{"formula": "YScGe2", "sg": "Pm, no. 6", "xc": "hybrid DFT (HSE06)", "unit cell volume (Z = 1) [Å³]": 83.58}
{"formula": "monoclinic Ag3VO4", "xc": "hybrid DFT (HSE06)", "unit cell volume (32 atoms) [Å³]": 493.1, "volume per atom [Å³]": 15.41}
{"formula": "SnGeSe", "sg": "P4/nmm, no. 129", "xc": "DFT-PBEsol", "unit cell volume (6 atoms) [Å³]": 136.4}
{"formula": "WRe2S2Se4", "sg": "P3m1, no. 156", "xc": "rev-vdW-DF2", "unit cell volume (9 atoms) [Å³]": 176.4}
{"formula": "SrCoMgGa2", "sg": "P4/mmm, no. 123", "xc": "MACE-MPA-0 (machine-learned potential)", "unit cell volume (5 atoms) [Å³]": 106.4, "volume per atom [Å³]": 21.29}
{"formula": "CoPt", "sg": "P-3m1, no. 164", "xc": "EAM (force field)", "unit cell volume (4 atoms) [Å³]": 52.13}
{"formula": "NbBAsO", "sg": "P4/nmm, no. 129", "xc": "DFT-PBEsol", "unit cell volume [Å³]": 99.05, "number of formula units Z": 2}
{"formula": "2H-Au", "xc": "TM", "unit cell volume [Å³]": 34.27, "number of atoms in the cell": 2}
{"formula": "YGe2TaO6", "sg": "Fm-3m", "xc": "MACE-MPA-0 (machine-learned potential)", "unit cell volume (40 atoms) [Å³]": 582.0, "volume per atom [Å³]": 14.55}
{"formula": "Li2(NH3)2AsH", "sg": "C2", "xc": "vdW-DF3-opt2", "unit cell volume [Å³]": 256.8, "number of formula units Z": 2}
{"formula": "Li2BeF4", "sg": "R-3, no. 148", "xc": "DFT (r2SCAN)", "unit cell volume (hexagonal axes, 126 atoms) [Å³]": 1348}
{"formula": "CsCl-type PdAl", "xc": "MEAM (force field)", "unit cell volume (Z = 1) [Å³]": 26.47, "volume per atom [Å³]": 13.23}
{"formula": "In3Al5PAs7", "sg": "R3m, no. 160", "xc": "MACE-MPA-0 (machine-learned potential)", "unit cell volume (hexagonal axes) [Å³]": 1206, "number of formula units Z": 3}
{"formula": "PbSn4Se5", "sg": "R-3m", "xc": "MACE-MPA-0 (machine-learned potential)", "unit cell volume (hexagonal axes) [Å³]": 844.4, "number of formula units Z": 3}
{"formula": "CuAg2SbTe4", "sg": "Cmmm", "xc": "DFT-PBEsol", "unit cell volume [Å³]": 383.9, "number of formula units Z": 2}
{"formula": "Fe2MoO4", "sg": "C2/m", "xc": "r2SCAN+U", "unit cell volume (Z = 4) [Å³]": 320.0}
{"formula": "Fe2GeO5", "sg": "Ima2", "xc": "hybrid DFT (HSE06)", "unit cell volume (Z = 8) [Å³]": 1002}
{"formula": "CeAl2", "sg": "Fd-3m, no. 227", "xc": "DFT (r2SCAN)", "unit cell volume (24 atoms) [Å³]": 510.2, "volume per atom [Å³]": 21.26}
{"formula": "Ge2OS", "sg": "P-1, no. 2", "xc": "vdW-DF3-opt2", "unit cell volume (Z = 2) [Å³]": 153.6}
{"formula": "Ta2V2W3", "sg": "R-3m, no. 166", "xc": "vdW-DF3-opt2", "unit cell volume (hexagonal axes, Z = 3) [Å³]": 326.5, "volume per atom [Å³]": 15.55}
{"formula": "CsNaCuP", "sg": "P21/m, no. 11", "xc": "WC", "unit cell volume [Å³]": 217.5, "number of atoms in the cell": 8}
{"formula": "In3GaP3Sb", "sg": "Pm", "xc": "DFT-PBEsol", "unit cell volume [Å³]": 208.7, "number of atoms in the cell": 8}
{"formula": "Mn2PtNi9", "sg": "P4/mmm, no. 123", "xc": "DFT-PBE", "unit cell volume [Å³]": 140.3, "number of atoms in the cell": 12}
{"formula": "Cu(NO3)2", "sg": "P41212, no. 92", "xc": "r2SCAN+U+rVV10", "unit cell volume (Z = 4) [Å³]": 520.6}
{"formula": "NiAlSn", "sg": "I4mm, no. 107", "xc": "DFT-PBEsol", "unit cell volume [Å³]": 99.92, "number of formula units Z": 2, "volume per atom [Å³]": 16.65}
{"formula": "Ba2SrY3Ag3Sn3", "sg": "Imm2, no. 44", "xc": "hybrid DFT (HSE06)", "unit cell volume [Å³]": 712.8, "number of atoms in the cell": 24}
{"formula": "KYZrO4", "sg": "Pbcm, no. 57", "xc": "DFT (r2SCAN)", "unit cell volume (Z = 4) [Å³]": 424.2}
{"formula": "Zn2Cd2Se3Te", "sg": "Pm, no. 6", "xc": "SevenNet-l3i5 (machine-learned potential)", "unit cell volume [Å³]": 225.8, "number of atoms in the cell": 8}
{"formula": "In2Al4P3Sb3", "sg": "P3m1, no. 156", "xc": "DFT (r2SCAN)", "unit cell volume [Å³]": 318.1, "number of formula units Z": 1}
{"formula": "Ti5CuSn3", "sg": "P63/mcm, no. 193", "xc": "DFT-PBE", "unit cell volume (18 atoms) [Å³]": 324.7, "volume per atom [Å³]": 18.04}
{"formula": "C18H24N6NiS4", "sg": "C2, no. 5", "xc": "r2SCAN+rVV10", "unit cell volume (Z = 2) [Å³]": 1058, "volume per atom [Å³]": 9.980}
{"formula": "Na3Li3Zn2NiO6", "sg": "P31m, no. 157", "xc": "MACE-MPA-0 (machine-learned potential)", "unit cell volume [Å³]": 168.3, "number of atoms in the cell": 15, "volume per atom [Å³]": 11.22}